## CsK2CaBr5 (No. 71)
r2SCAN+rVV10 results
distance to the convex hull: 38 meV/atom
cohesive energy Ec: 3.46 eV/atom
ρ_calc: 3.20 g/cc